Task: estimate the r2SCAN meta-GGA result for neutral antisite Bi on the Y sublattice (Bi_Y) (11-fold site) in Y6CuBi2 [P31m] (27-site supercell).
Answer: mean outward shift of the defect site's first shell of neighbours 0.012 Å and largest shift of a host atom 0.614 Å

Task: estimate the r2SCAN meta-GGA result for a neutral Ba vacancy (V_Ba) in Ba2ScPbO6 [Fm-3m] (30-site supercell).
Answer: mean outward shift of the defect site's first shell of neighbours 0.098 Å and largest shift of a host atom 0.150 Å

Task: estimate the r2SCAN meta-GGA result for neutral antisite Pt on the Cu sublattice (Pt_Cu) in Pt2CuZn [I4/mmm] (32-site supercell).
Answer: mean outward shift of the defect site's first shell of neighbours 0.030 Å and largest shift of a host atom 0.053 Å

Q: What does HSE06 hybrid DFT give for a neutral H vacancy (V_H) in LiCa2TcH6 [Fm-3m] (40-site supercell)?
A: The mean outward shift of the defect site's first shell of neighbours is -0.005 Å and the largest shift of a host atom is 0.035 Å.

Q: What does r2SCAN+D3(BJ) give for neutral antisite Zr on the Sn sublattice (Zr_Sn) (site 2 of 2) in Hf2ZrSn2S10 [Cm] (30-site supercell)?
A: The mean outward shift of the defect site's first shell of neighbours is -0.002 Å and the largest shift of a host atom is 0.133 Å.

Q: What does r2SCAN meta-GGA give for a neutral Al vacancy (V_Al) in La3Ga3Al [P-1] (28-site supercell)?
A: The mean outward shift of the defect site's first shell of neighbours is 0.063 Å and the largest shift of a host atom is 0.400 Å.

Q: What does r2SCAN meta-GGA give for a neutral Ge vacancy (V_Ge) (next to 2 Ge and 2 Sn) in ordered Sn0.5Si0.125Ge0.375 [Pmm2] (32-site supercell)?
A: The mean outward shift of the defect site's first shell of neighbours is -0.511 Å and the largest shift of a host atom is 2.083 Å.

Task: estimate the r2SCAN meta-GGA result for a neutral Pt vacancy (V_Pt) (next to 7 Ag and 5 Pt) in Pt7Ag5 [P2/m] (24-site supercell).
Answer: mean outward shift of the defect site's first shell of neighbours -0.037 Å and largest shift of a host atom 0.127 Å

Q: What does r2SCAN meta-GGA give for a neutral Ir vacancy (V_Ir) (site 2 of 3) in K3Ir2O6 [R-3] (44-site supercell)?
A: The mean outward shift of the defect site's first shell of neighbours is 0.335 Å and the largest shift of a host atom is 0.361 Å.

Task: estimate the r2SCAN meta-GGA result for neutral antisite Ga on the Mg sublattice (Ga_Mg) in Mg2AgGa8 [P4/mmm] (33-site supercell).
Answer: mean outward shift of the defect site's first shell of neighbours -0.021 Å and largest shift of a host atom 0.056 Å

Task: estimate the r2SCAN meta-GGA result for neutral antisite Au on the In sublattice (Au_In) (next to 4 Au, 3 In and 3 Sn) in PdAu3In3Sn3 [P3m1] (30-site supercell).
Answer: mean outward shift of the defect site's first shell of neighbours -0.039 Å and largest shift of a host atom 0.184 Å

Task: estimate the r2SCAN+rVV10 result for a neutral Se vacancy (site 1 of 3) in Mo4S2Se3Te3 [P1] (24-atom cell).
Answer: mean outward shift of the defect site's first shell of neighbours -0.039 Å and largest shift of a host atom 0.127 Å

Task: estimate the r2SCAN meta-GGA result for a neutral F vacancy (V_F) in SrCuF4 [I4/mcm] (24-site supercell).
Answer: mean outward shift of the defect site's first shell of neighbours -0.002 Å and largest shift of a host atom 0.402 Å

Task: estimate the r2SCAN meta-GGA result for a neutral Sn vacancy (site 2 of 2) in MgPbSn4Se6 [P2/m] (24-atom cell).
Answer: mean outward shift of the defect site's first shell of neighbours 0.053 Å and largest shift of a host atom 0.224 Å

Task: estimate the r2SCAN meta-GGA result for a neutral Ca-on-Sn antisite in CaLaAuSn [F-43m] (32-atom cell).
Answer: mean outward shift of the defect site's first shell of neighbours 0.163 Å and largest shift of a host atom 0.573 Å

Task: estimate the r2SCAN meta-GGA result for a neutral Pd vacancy (V_Pd) in CsPdTe [C2/m] (36-site supercell).
Answer: mean outward shift of the defect site's first shell of neighbours -0.028 Å and largest shift of a host atom 0.217 Å